{"formula": "NpAm(PO4)2", "sg": "P-1, triclinic", "xc": "r2SCAN", "DOS at the Fermi level (SOC included) [per eV per atom]": 0.65}